Zn2Ge2Se3Te3 [Cm, no. 8]; PBE+D3(BJ); volume of the unit cell: 524.8 Å³; number of atoms in the cell: 20